Compound	Symmetry	Method	Remark	Formation energy referenced to the P42/mnm phases of PbO₂ and SiO₂ [meV per atom]
O₈Pb₃Si	Immm, No. 71	LDA	doubtful: it includes the strain energy of another functional's geometry	117.8